Compound  Space group  Functional  Unscreened plasma energy of free electrons [eV]  Least unscreened plasma energy over polarisations [eV]  Lowest plasmon [eV]  Plasmonic quality −ε1/ε2 at 633 nm  Sunlight absorbed by an opaque piece [%]  Daylight through a 10 nm film [%]
intermetallic YSn$_{3}$  No. 38  r2SCAN  4.49  3.22  13.91  0.45  29  16